Computed values

## Na₆FeO₄ in #36
the spin-polarised Bethe-Salpeter equation (on G0W0's levels from HSE06) results
energy of the lowest d-d exciton by the Bethe-Salpeter equation: 0.05 eV